We ran r2SCAN+rVV10 on KTl2IrCl8 in P2/m and found that its hull distance is 97 meV atom⁻¹, its E$_{coh}$ per atom is 3.09 eV atom⁻¹, its electronic density of states at the Fermi level N(E$_F$) is 0.44 per eV per atom, its band-structure Sommerfeld coefficient γ$_{band}$ is 12.5 mJ/(mol K²), its mass density is 4.74 g/cm^3 and its spin-orbit-corrected formation energy per atom is -1.094 eV atom⁻¹. We ran r2SCAN on monoclinic Ti$_3$In$_5$ in P2$_1$/m and found that its hull distance is 170 meV atom⁻¹, its E$_{coh}$ per atom is 3.34 eV atom⁻¹, its electronic density of states at the Fermi level N(E$_F$) is 0.54 per eV per atom, its band-structure Sommerfeld coefficient γ$_{band}$ is 10.08 mJ/(mol K²) and its mass density is 7.31 g/cm^3. We ran r2SCAN+rVV10 on monoclinic CaIn$_2$SnTe$_4$ in P2/m and found that its vibrational entropy at 50 K is 82.4 J/(mol K), its vibrational entropy at 100 K is 186.4 J/(mol K), its vibrational entropy at 200 K is 314.4 J/(mol K), its vibrational entropy at 298 K is 392.0 J/(mol K), its vibrational entropy at 600 K is 529.6 J/(mol K) and its vibrational entropy at 1000 K is 631.2 J/(mol K). When tetragonal Sc$_4$Ag in I4/mmm is calculated with r2SCAN, the hull distance is 50 meV atom⁻¹, the E$_{coh}$ per atom is 3.86 eV atom⁻¹, the electronic density of states at the Fermi level N(E$_F$) is 0.81 per eV per atom, the band-structure Sommerfeld coefficient γ$_{band}$ is 9.60 mJ/(mol K²) and the mass density is 4.11 g/cm^3. We ran r2SCAN on orthorhombic PuAlB$_4$ in Pbam and found that its hull distance is 19 meV atom⁻¹, its E$_{coh}$ per atom is 5.75 eV atom⁻¹, its electronic density of states at the Fermi level N(E$_F$) is 0.11 per eV per atom, its band-structure Sommerfeld coefficient γ$_{band}$ is 1.56 mJ/(mol K²), its mass density is 8.49 g/cm^3 and its spin-orbit-corrected formation energy per atom is -0.488 eV atom⁻¹. When rhombohedral SrAu$_5$ in R32 is calculated with r2SCAN, the hull distance is 175 meV atom⁻¹, the E$_{coh}$ per atom is 3.46 eV atom⁻¹, the electronic density of states at the Fermi level N(E$_F$) is 0.26 per eV per atom, the band-structure Sommerfeld coefficient γ$_{band}$ is 3.60 mJ/(mol K²), the mass density is 13.41 g/cm^3 and the spin-orbit-corrected formation energy per atom is -0.293 eV atom⁻¹. When orthorhombic ScCo$_2$AlC in Cmcm is calculated with r2SCAN, the hull distance is 170 meV atom⁻¹, the E$_{coh}$ per atom is 5.24 eV atom⁻¹, the electronic density of states at the Fermi level N(E$_F$) is 0.56 per eV per atom, the band-structure Sommerfeld coefficient γ$_{band}$ is 6.55 mJ/(mol K²) and the mass density is 5.35 g/cm^3. When tetragonal V$_5$MoMn$_4$ in P4/mmm is calculated with r2SCAN, the hull distance is 16 meV atom⁻¹, the E$_{coh}$ per atom is 4.38 eV atom⁻¹, the electronic density of states at the Fermi level N(E$_F$) is 0.43 per eV per atom, the band-structure Sommerfeld coefficient γ$_{band}$ is 10.2 mJ/(mol K²) and the mass density is 7.03 g/cm^3. When monoclinic SrZrSi$_2$O$_7$ in P2$_1$/c is calculated with r2SCAN, the isochoric molar heat capacity at 50 K is 29 J/(mol K), the isochoric molar heat capacity at 100 K is 78 J/(mol K), the isochoric molar heat capacity at 200 K is 146 J/(mol K), the isochoric molar heat capacity at 298 K is 187 J/(mol K), the isochoric molar heat capacity at 600 K is 242 J/(mol K) and the isochoric molar heat capacity at 1000 K is 262 J/(mol K). We ran r2SCAN on tetragonal HfZrRh$_4$Zn$_2$ in P4/mmm and found that its hull distance is 0.0 meV atom⁻¹, its E$_{coh}$ per atom is 5.47 eV atom⁻¹, its electronic density of states at the Fermi level N(E$_F$) is 0.17 per eV per atom, its band-structure Sommerfeld coefficient γ$_{band}$ is 3.12 mJ/(mol K²), its mass density is 11.08 g/cm^3 and its spin-orbit-corrected formation energy per atom is -0.875 eV atom⁻¹. We ran r2SCAN, harmonic on BiBO3 in P21/c and found that its high-to-low edge ratio of the lowest-lying vibrational band gap at the r2SCAN level (1 if no gap opens) is 1.26, its zero-point vibrational energy (ZPVE) from the r2SCAN meta-GGA is 87.8 meV atom⁻¹ and its vibrational contribution to the entropy at 298 K using the r²SCAN functional is 103.5 J/(mol K). We ran r2SCAN on rhombohedral Ti$_3$Rh$_4$Zn in R$\bar{3}$m and found that its hull distance is 27 meV atom⁻¹, its E$_{coh}$ per atom is 5.47 eV atom⁻¹, its electronic density of states at the Fermi level N(E$_F$) is 1.15 per eV per atom, its band-structure Sommerfeld coefficient γ$_{band}$ is 21.76 mJ/(mol K²) and its mass density is 8.97 g/cm^3. We ran r2SCAN+rVV10 on a-Ge$_{10}$Sb$_{25}$Se$_{55}$S$_{10}$ (remark: a learned potential made the glass) and found that its vibrational entropy (300 K) is 5.04 k_B per atom and its energy of zero-point motion is 26.1 meV atom⁻¹. When tetragonal Hf$_2$MnCo$_2$Al$_5$ in P4/mbm is calculated with r2SCAN, the hull distance is 51 meV atom⁻¹, the E$_{coh}$ per atom is 4.79 eV atom⁻¹, the electronic density of states at the Fermi level N(E$_F$) is 0.44 per eV per atom, the band-structure Sommerfeld coefficient γ$_{band}$ is 10.3 mJ/(mol K²), the mass density is 7.27 g/cm^3 and the spin-orbit-corrected formation energy per atom is -0.459 eV atom⁻¹. When hexagonal Ni$_2$Sn$_3$ in P6$_3$/mmc is calculated with PBEsol+DMFT, the electronic specific heat coefficient is 4.560 mJ/(mol K²). We ran r2SCAN on CaRhIrAs2 in I-4m2 and found that its hull distance is 73 meV atom⁻¹, its E$_{coh}$ per atom is 4.82 eV atom⁻¹, its electronic density of states at the Fermi level N(E$_F$) is 0.38 per eV per atom, its band-structure Sommerfeld coefficient γ$_{band}$ is 4.45 mJ/(mol K²), its mass density is 8.57 g/cm^3 and its spin-orbit-corrected formation energy per atom is -0.731 eV atom⁻¹. When tetragonal RuIrO$_4$ in I4$_1$md is calculated with r2SCAN, the vibrational entropy at 50 K is 3.0 J/(mol K), the vibrational entropy at 100 K is 16.2 J/(mol K), the vibrational entropy at 200 K is 52.2 J/(mol K), the vibrational entropy at 298 K is 88.2 J/(mol K), the vibrational entropy at 600 K is 172.8 J/(mol K) and the vibrational entropy at 1000 K is 244.2 J/(mol K). We ran r2SCAN+rVV10 on tetragonal C$_{10}$H$_6$Cl$_6$N$_2$Zn in P$\bar{4}$b2 and found that its vibrational entropy at 50 K is 52 J/(mol K), its vibrational entropy at 100 K is 138 J/(mol K), its vibrational entropy at 200 K is 280 J/(mol K), its vibrational entropy at 298 K is 392 J/(mol K), its vibrational entropy at 600 K is 660 J/(mol K) and its vibrational entropy at 1000 K is 910 J/(mol K). When hexagonal Zr$_3$V$_3$SiAs$_2$ in P$\bar{6}$2m (constrained to the Zr$_3$Ti$_3$SiAs$_2$ lattice) is calculated with PBEsol+DMFT, the electronic specific heat coefficient is 100.80 mJ/(mol K²). We ran PBEsol+DMFT on tetragonal TiCoNiAl in P4$_2$22 and found that its electronic specific heat coefficient is 8.444 mJ/(mol K²). We ran r2SCAN on tetragonal EuPd$_2$Si$_2$ in I4/mmm and found that its hull distance is 0.0 meV atom⁻¹, its E$_{coh}$ per atom is 4.79 eV atom⁻¹, its electronic density of states at the Fermi level N(E$_F$) is 0.76 per eV per atom, its band-structure Sommerfeld coefficient γ$_{band}$ is 9.00 mJ/(mol K²) and its mass density is 7.86 g/cm^3. When CaMg3Cu in Cmmm is calculated with r2SCAN, the hull distance is 28 meV atom⁻¹, the E$_{coh}$ per atom is 2.32 eV atom⁻¹, the electronic density of states at the Fermi level N(E$_F$) is 0.45 per eV per atom, the band-structure Sommerfeld coefficient γ$_{band}$ is 5.30 mJ/(mol K²) and the mass density is 2.55 g/cm^3. When tetragonal cobalt distannide (CoSn2) in I4/mcm is calculated with PBEsol+DMFT at 600 K with a fixed double counting, the magnetic-ion share of the DMFT DOS at the gap edge where that share is smaller (0 if gapless or if a wide band sets the gap) is 0.00 % and the electronic heat capacity coefficient by DMFT is 5.16 mJ/(mol K²). We ran r2SCAN on tetragonal Y$_2$IrCu$_3$Ga$_4$ in P$\bar{4}$m2 and found that its hull distance is 30 meV atom⁻¹, its E$_{coh}$ per atom is 4.40 eV atom⁻¹, its electronic density of states at the Fermi level N(E$_F$) is 0.46 per eV per atom, its band-structure Sommerfeld coefficient γ$_{band}$ is 10.9 mJ/(mol K²), its mass density is 8.23 g/cm^3 and its spin-orbit-corrected formation energy per atom is -0.559 eV atom⁻¹. We ran r2SCAN+U on monoclinic CoMn$_2$SiO$_4$ in Cm and found that its vibrational entropy at 50 K is 13.6 J/(mol K), its vibrational entropy at 100 K is 48.0 J/(mol K), its vibrational entropy at 200 K is 117.6 J/(mol K), its vibrational entropy at 298 K is 173.6 J/(mol K), its vibrational entropy at 600 K is 292.0 J/(mol K) and its vibrational entropy at 1000 K is 388.8 J/(mol K). We ran PBEsol on orthorhombic Sc$_4$AlN$_5$ in Immm and found that its linear CTE α$_{avg}$ (300 K) is 10.09 ×10⁻⁶ K⁻¹, its Grüneisen γ(300 K) is 2.270, its constant-pressure heat capacity (Cp) at 300 K is 190.8 J/(mol K) and its entropy at 298.15 K is 153.9 J/(mol K). We ran r2SCAN+U on rhombohedral BiFe$_2$InO$_6$ in R3 and found that its vibrational entropy at 50 K is 16 J/(mol K), its vibrational entropy at 100 K is 55 J/(mol K), its vibrational entropy at 200 K is 141 J/(mol K), its vibrational entropy at 298 K is 215 J/(mol K), its vibrational entropy at 600 K is 370 J/(mol K) and its vibrational entropy at 1000 K is 493 J/(mol K). We ran r2SCAN on 6H-Ba$_3$ZnIr$_2$O$_9$ and found that its vibrational entropy at 50 K is 36 J/(mol K), its vibrational entropy at 100 K is 117 J/(mol K), its vibrational entropy at 200 K is 267 J/(mol K), its vibrational entropy at 298 K is 382 J/(mol K), its vibrational entropy at 600 K is 618 J/(mol K) and its vibrational entropy at 1000 K is 802 J/(mol K). When tetragonal Ba$_2$Pt$_4$CuSb$_3$ in P$\bar{4}$m2 is calculated with r2SCAN, the hull distance is 26 meV atom⁻¹, the E$_{coh}$ per atom is 4.63 eV atom⁻¹, the electronic density of states at the Fermi level N(E$_F$) is 0.42 per eV per atom, the band-structure Sommerfeld coefficient γ$_{band}$ is 10.0 mJ/(mol K²), the mass density is 10.65 g/cm^3 and the spin-orbit-corrected formation energy per atom is -0.766 eV atom⁻¹. When Na8SnP4 in Fd-3m is calculated with r2SCAN, the vibrational entropy at 50 K is 43 J/(mol K), the vibrational entropy at 100 K is 147 J/(mol K), the vibrational entropy at 200 K is 321 J/(mol K), the vibrational entropy at 298 K is 439 J/(mol K), the vibrational entropy at 600 K is 659 J/(mol K) and the vibrational entropy at 1000 K is 824 J/(mol K). We ran r2SCAN+rVV10 on TlPrTe2 in R-3m and found that its vibrational entropy at 50 K is 47.6 J/(mol K), its vibrational entropy at 100 K is 102.0 J/(mol K), its vibrational entropy at 200 K is 166.4 J/(mol K), its vibrational entropy at 298 K is 205.2 J/(mol K), its vibrational entropy at 600 K is 274.4 J/(mol K) and its vibrational entropy at 1000 K is 325.6 J/(mol K). When tetragonal La$_{12}$ScSn$_3$ in P4/mmm is calculated with r2SCAN, the hull distance is 34 meV atom⁻¹, the E$_{coh}$ per atom is 4.20 eV atom⁻¹, the electronic density of states at the Fermi level N(E$_F$) is 1.21 per eV per atom, the band-structure Sommerfeld coefficient γ$_{band}$ is 45.6 mJ/(mol K²), the mass density is 6.57 g/cm^3 and the spin-orbit-corrected formation energy per atom is -0.390 eV atom⁻¹.